DFT results

Crystal; Symmetry; Theory; Result
Ga₂BSb₃; P3m1, #156; PBEsol; "density 5.735 g cm⁻³; average nearest-neighbour interatomic distance 2.458 Å; unit-cell edge length a 4.111 Å; length of lattice vector c 10.20 Å; average distance from the Sb site to the atoms in its nearest-neighbour shell 2.518 Å"
Cu₂RuWO₆; I4/mmm, #139; r2SCAN; "density 6.88 g cm⁻³; E_hull (compound itself excluded from the hull) 284 meV per atom; cohesive energy 5.06 eV atom⁻¹; DOS(E_F) 0.23 per eV per atom"